DFT results

We ran PET-OMAD-S (machine-learned potential) on trigonal CSi3 (P3m1) and found that its volume of the conventional unit cell is 58.00 Å³, its number of formula units Z is 1 and its volume per atom is 14.50 Å³.